r²SCAN+rVV10 run on PbOsF₇ (#2) finished: EFG tensor eigenvalue Vzz for Pb = -26.7 ×10²¹ V/m², ηQ(Pb) = 0.90
r²SCAN run on SrCd₂P₂ (#164) finished: EFG tensor eigenvalue Vzz for Sr = 0.22 ×10²¹ V/m², ηQ(Sr) = 0.00, magnitude of e²qQ/h at the Sr site = 1.60 MHz, frequency of the uppermost Sr NQR line = 0.267 MHz, EFG tensor eigenvalue Vzz for Cd = 3.41 ×10²¹ V/m², ηQ(Cd) = 0.00
r²SCAN run on Y₆Co₂Ir (#12) finished: maximum sphere-projected spin moment = 1.29 μ_B
r²SCAN+rVV10 run on In₂SiF₆ (#69) finished: mean Bader atomic volume of indium = 29.9 Å^3, mean Bader atomic volume of silicon = 2.3 Å^3, mean Bader atomic volume of fluorine = 13.3 Å^3
r²SCAN run on ScHfRh (#129) finished: 400–700 nm absorption cross section per volume of a sphere in water in the small-particle limit = 16 μm²/μm³, 700–1350 nm absorption cross section per volume of a sphere in water in the small-particle limit = 5.9 μm²/μm³
r²SCAN run on La₆Zn₅Al (#65) finished: unscreened Drude plasma energy = 3.49 eV, lowest bulk plasmon energy = 11.80 eV, quasi-static Q_LSPR (−ε1/ε2) at 633 nm = 0.20, total solar absorptance of an opaque surface = 38 %, VLT (10 nm film) = 20 %, width of the hyperbolic frequency range = 0.00 eV
r²SCAN+U+rVV10 run on RbCuCl₃ (#60) finished: maximum sphere-projected spin moment = 0.59 μ_B, energy of the lowest competing magnetic order relative to the lowest altermagnetic order = -0.3 meV per magnetic atom
r²SCAN run on AgMg₂InS₄ (#8) finished: average on-site force constant of Ag = 49 N/m, average on-site force constant of Mg = 107 N/m, average on-site force constant of In = 155 N/m, average on-site force constant of S = 126 N/m
r²SCAN+rVV10 run on Cs2LiNp3S8 (P1) finished: m*_DOS (electrons) = 4.5 m₀, NC (300 K) = 2.4e+20 cm^-3, gap to the next-higher conduction band in the same spin channel = 0.16 eV, separation between the spin-up and spin-down conduction band minima = 1.07 eV, mh* = 4.7 m₀, density of states effective mass of holes = 3.7 m₀
r²SCAN run on W₂Mn₃Ge (#194) finished: average volume per atom = 13.3 Å³/atom
RPBE run on Na₃Li(SO₄)₂·6H₂O (#161) finished: C33 = 42.3 GPa, C44 = 10.5 GPa, C66 = 10.9 GPa
r²SCAN run on BaAg₃In₄ (#123) finished: theoretical bandgap = 0.00 eV